DFT results

Compound, Symmetry, Functional, Result
RuMoNb2, Fm-3m, DFT-r2SCAN, shortest Nb–Mo bond length 2.76 Å; shortest Nb–Ru bond length 2.76 Å
NaFeTe2O6, Pbca, r2SCAN+U, shortest Te–O bond length 1.86 Å; shortest Fe–O bond length 1.95 Å; shortest Na–O bond length 2.42 Å